formula & symmetry & method & remark & total magnetization [μB per formula unit] \\
\hline
CaCu5 & P6/mmm & r2SCAN & - & 0.00 \\
trigonal NpU$_2$O$_6$ & P$\bar{3}$m1 & r²SCAN+U & - & 7.00 \\
CsGdZnTe3 & Cmcm & r2SCAN & - & 0.00 \\
trigonal Tl$_4$O & P$\bar{3}$m1 & r²SCAN+rVV10 & - & 0.00 \\
trigonal VHf$_2$SSe$_5$ & P3m1 & PBEsol+SOC & another spin order may be lower & 1.07 \\
Cs2SbI2Cl3 & Cm & r2SCAN & - & 0.00 \\
Na2Mn5O10 & P-1 & PBE+U & another spin order may be lower & 17.0 \\
monoclinic Cr$_2$Sr$_2$BaO$_8$ & C2 & r²SCAN+U & - & 2.00 \\
hexagonal Al$_2$Fe$_9$Zr$_6$Si & P6$_3$/mcm & r2SCAN & - & 0.00 \\
Ti2RhCu & P4/mmm & r2SCAN & - & 0.00 \\
orthorhombic LuZnBePO$_4$F$_4$ & Pmma & r2SCAN & - & 0.00 \\
Be2SeS & Pmn21 & HSE06 & - & 0.00 \\
Hf2NbIn & P4/mmm & r2SCAN & - & 0.00 \\
Li2RuO3 & C2/m & r2SCAN & the magnetic order is undecided & 0.00 \\
rhombohedral Li$_2$H & R$\bar{3}$m & optB86b-vdW & - & 0.00 \\
trigonal ZnLaNS & P3m1 & r²SCAN+rVV10 & - & 0.00 \\